First-principles data

| crystal | space group | system | theory | remark | result |
|---|---|---|---|---|---|
| MgP2 | Pna21, no. 33 | - | DFT (r2SCAN) | - | largest longitudinal e 0.14 C/m²; largest longitudinal d 2.3 pC/N; largest shear d 4.2 pC/N; size of hydrostatic d 0.9 pC/N; largest longitudinal g 31.4 mV m/N; largest thickness coupling k2 0.3 % |
| MgFe2O4 | Fd-3m | - | r2SCAN+U | - | vibrational free energy (50 K) 69 meV/atom; vibrational free energy (100 K) 68 meV/atom; vibrational free energy (200 K) 62 meV/atom; vibrational free energy (298 K) 48 meV/atom; vibrational free energy (600 K) -28 meV/atom; vibrational free energy (1000 K) -185 meV/atom |
| Lu3AlO6 | R-3, no. 148 | - | hybrid DFT (HSE06) | - | computed widest gap near the Fermi level 6.139 eV; computed gap between filled and empty levels 6.139 eV |
| Ti11Fe25Ge12 | P4/mmm, no. 123 | - | DFT (r2SCAN) | - | density 8.23 g/cm³; energy above competing phases 118 meV/atom; cohesive energy 4.72 eV/atom; states at Fermi level 0.14 per eV per atom |
| Sr2AgCuS4 | C2/m, no. 12 | - | PBEsol+DMFT | - | largest lasting moment of a d shell in the paramagnet 0.010 μB; largest instantaneous moment of a d shell 0.410 μB |
| V2Pd8Au | C2/m, no. 12 | - | DFT (r2SCAN) | metallic, and in good metals electrons carry most of the heat | bulk over shear modulus 2.78; longitudinal sound speed 4.73 km/s; transverse sound speed 2.33 km/s; mean sound speed 2.62 km/s; Debye temperature 317 K; minimum lattice thermal conductivity 0.86 W/(m K) |
| CdI2-type germanium diiodide | - | - | r2SCAN+rVV10 shifted to the HSE06 gap | - | refractive index at 589 nm (across c) 3.20; refractive index at 589 nm (along c) 2.97 |
| C24H18Cu2I2N4O3 | C2 | H vacancy, site 4c at 0.13 0.89 0.68 | r2SCAN+rVV10 with HSE06 band edges | further charges may be stable | transition level above valence band (0/-1) 1.07 eV; transition level below conduction band (0/-1) 1.31 eV |